First-principles data

| compound | space group | theory | remark | result |
|---|---|---|---|---|
| Fm-3m Pt(110) on Cmc21 Sr2Nb2O7(010) | - | r2SCAN+rVV10 | this method failed a lab check: work of separation | work of separation 1.31 J/m² |
| La6Ge2SiTe3 | C2/m | hybrid DFT (HSE06) | - | calculated band gap 0.0 eV |
| PaRuB4 | Cmmm | DFT (r2SCAN) | - | resistivity times mean free path along worst axis 39.7 ×10⁻¹⁶ Ω m² |
| half-Heusler LiCdSb | - | r2SCAN+rVV10 | - | calculated least direct gap with spin-orbit coupling 0.61 eV |
| Mn3Co4Sn2 | P-3m1 | DFT (r2SCAN) | doubtful: it includes the strain energy of another functional's geometry | energy of formation -0.1 eV per atom |
| (10-11)-oriented MoSe7F48 surface | R-3 | r2SCAN+rVV10 | - | surface energy 0.1 J/m² |
| VW7 | R-3m | DFT (r2SCAN) | - | field gradient Vzz (V) 0.50 ×10²¹ V/m²; field gradient's asymmetry (V) 0.00; quadrupole coupling size (V) 0.630 MHz; highest NQR line (V) 0.135 MHz |
| Ca2CuRuO6 | P21/c | r2SCAN+U | - | net moment 0.1 μB per atom |